Simulation summary

palladium oxide PdO2 (space group No. 186)
functional: DFT-HSE06
calculated layer band gap: 3.17 eV

Ti4AlAsN2 (space group No. 187)
functional: DFT-r2SCAN
mean Bader charge (Ti): 1.47 e
mean Bader charge (Al): -0.85 e
mean Bader charge (As): -1.22 e
mean Bader charge (N): -1.90 e

Hf3S3Se2Te (space group No. 8)
functional: rVV10
formation energy: -1.4 eV/atom

β-BaP2O6, at 300 K
functional: DFT-r2SCAN
lattice thermal conductivity: 1.7 W/(m K)
isotopically pure lattice thermal conductivity: 1.7 W/(m K)
lattice thermal conductivity in 100 nm grains: 1.5 W/(m K)
lattice thermal diffusivity: 0.88 mm²/s
isochoric heat capacity: 1.92 MJ/(m³ K)
heat capacity weighted anharmonic linewidth percent of frequency: 2.1

CaMg3Pd2 (space group P6/mmm)
functional: DFT-r2SCAN
site moments (Ca): 0.07 μB
site moments (Pd): 0.05 μB

MgZnGeSiAs4 (space group No. 82), +2.4% uniaxial strain along [110]
functional: r²SCANh
calculated smallest direct gap: 1.669 eV

Au2O(SeO3)2 (space group Pba2), Ni on Au's site
functional: DFT-HSE06
transition level above valence band (+1/0): 0.36 eV
transition level below conduction band (+1/0): 2.63 eV
transition level above valence band (0/-1): 1.87 eV
transition level below conduction band (0/-1): 1.12 eV

CoCu7 (space group Fm-3m)
functional: DFT-r2SCAN
states at the Fermi level per eV per atom of its element (Co 3d): 0.55
states at the Fermi level per eV per atom of its element (Cu 3d): 0.099

BaHfTe3 (space group Pnma)
functional: r²SCAN+rVV10
elastic constant (C44): 27.1 GPa
elastic constant (C55): 22.1 GPa
elastic constant (C66): 35.3 GPa

copper magnesium gallium sulfide CuMg2GaS4 (space group No. 121), Mg vacancy (V_Mg), in the growth that favours it most
functional: r²SCAN with HSE06 band edges
remark: further charges may be stable
formation energy with Fermi level in mid gap: 0.94 eV

V-Co compound V5Co (space group No. 65), neutral interstitial C (C_i), 36-atom cell, Co-rich
functional: PET-OMat-S (machine-learned potential)
formation energy: -0.6 eV

Sc3Al3SiN5 (space group No. 8), far pair
functional: optB88-vdW
remark: doubtful: it includes the strain energy of another functional's geometry
interaction energy of the pair (negative for attraction): -1.694 eV

rubidium potassium uranium fluoride RbK2UF6 (space group No. 146)
functional: r²SCAN+U
nearest neighbours (U–F): 2.33 Å
nearest neighbours (K–F): 2.59 Å
nearest neighbours (Rb–F): 2.76 Å

Ti-Ru compound Ti5Ru (space group No. 194)
functional: DFT-r2SCAN
colour CIELAB (L*): 78
colour CIELAB (a*): 3
colour CIELAB (b*): 2
colour CIELAB (C*): 4

AgBC4N4 (space group No. 215), at 1.5 GPa
functional: GLLB-SC
remark: doubtful
hole mass (harmonic mean over directions): 4.240 m_e

Hf5NbN6 (space group C2/m), (10-1) surface
functional: DFT-r2SCAN
work function: 2.2 eV

Cu2HgGeTe2Se2 (space group C2), (100) surface, ending in half a plane of Cu over Te
functional: r²SCAN+rVV10
outer atoms move out from slab middle (Cu): -1.20 Å

C12H22O4 (space group No. 2)
functional: r²SCAN+rVV10
mean electron effective mass: 2.50 m_e

Mo2O2(PO4)(P2O7) (space group No. 2)
functional: r²SCAN+U
elastic constant (C11): 199 GPa
elastic constant (C12): 17.4 GPa
elastic constant (C13): 28.3 GPa
elastic constant (C22): 28.9 GPa
elastic constant (C23): 40.8 GPa
elastic constant (C33): 160 GPa

(In2O3)0.56(Ga2O3)0.44 glass
functional: r²SCAN+rVV10
remark: a learned potential made the glass
density: 6.315 g/cm³
Young's modulus: 116 GPa
mean coordination of the cations: 5.24
mean bond length: 2.057 Å
formation energy: -1.88 eV/atom

Ba-Mg-Zn-In compound Ba2MgZn3In4 (space group No. 115)
functional: DFT-r2SCAN
electrons per atom (filled shells, In 5p): 3.0
band centre from the Fermi level (filled shells, In 5p): -1.93 eV

potassium cerium selenide KCeSe4 (space group No. 125), at 300 K
functional: r²SCAN+rVV10
lattice thermal conductivity: 2.0 W/(m K)
isotopically pure lattice thermal conductivity: 2.0 W/(m K)
lattice thermal conductivity in 100 nm grains: 1.6 W/(m K)
lattice thermal diffusivity: 1.4 mm²/s
isochoric heat capacity: 1.43 MJ/(m³ K)
heat capacity weighted anharmonic linewidth percent of frequency: 2.0

Al5P3Se3 (space group Pmm2)
functional: HSE06+SOC
undoped conductivity over relaxation time (900 K): 0.00024 ×10¹⁸ per Ω m s

Sc4InC2As (space group No. 187)
functional: DFT-r2SCAN
mean interband ε2 from 800 to 2500 nm: 14

Cu-In-Sn compound CuInSn (space group No. 131)
functional: DFT-PBEsol
density of states within about 0.2 eV of the Fermi level: 0.329 states/eV per atom
shear modulus (Hill average): 26.80 GPa
Young's modulus (Hill average): 71.56 GPa
Drude plasma energy (mean over directions): 7.622 eV
Drude plasma energy (in the basal plane): 7.722 eV
Drude plasma energy (along c): 7.419 eV

CaBeB2O5 (space group No. 14)
functional: DFT-r2SCAN
distance to the next valence band: 0.00 eV

PtSnSi (space group R-3m)
functional: DFT-r2SCAN
resistivity rise at 300 K: 0.35 % per K
resistivity at 77 K: 3.4 μΩ cm
resistivity of 8nm wire along best of three axes at 300 K: 23 μΩ cm
current weighted mean free path at 300 K: 6.7 nm
Drude lifetime at 300 K: 5.8 fs
electronic thermal conductivity by Wiedemann Franz at 300 K: 45 W/(m K)

Sc-Ir-In compound Sc12IrIn3 (space group No. 123)
functional: DFT-r2SCAN
nearest neighbours (Sc–Ir): 2.92 Å
nearest neighbours (Sc–Sc): 2.92 Å
nearest neighbours (Sc–In): 3.18 Å

sodium erbium sulfide NaErS2 (space group No. 166), Er interstitial (Er_i)
functional: DFT-HSE06
remark: further charges may be stable; 4f levels left out
transition level above valence band (+2/+1): 2.80 eV
transition level below conduction band (+2/+1): 0.46 eV

Ca-Rh-Au compound Ca8Rh2Au3 (space group No. 65)
functional: DFT-r2SCAN
mean Bader charge (Ca): 1.27 e
mean Bader charge (Rh): -2.50 e
mean Bader charge (Au): -1.72 e

Hf-Mn-Pt compound Hf2MnPt (space group No. 123)
functional: DFT-r2SCAN
mean Bader charge (Hf): 1.38 e
mean Bader charge (Mn): -0.65 e
mean Bader charge (Pt): -2.10 e

NaGeO(AsO4) (space group No. 15), at 300 K
functional: DFT-r2SCAN
lattice thermal conductivity within one 100 nm grain (a): 4.1 W/(m K)
lattice thermal conductivity within one 100 nm grain (b): 3.7 W/(m K)
lattice thermal conductivity within one 100 nm grain (c): 4.8 W/(m K)